Computed values

With DFT-r2SCAN, we obtain for NpNi2Ge2 (I4/mmm) (remark: not the ground state) a total spin moment of 4.40 μB per formula unit.
With r2SCAN+D4, we obtain for SbSeCl (P3m1) a total magnetic moment per formula unit of 0.00 μB.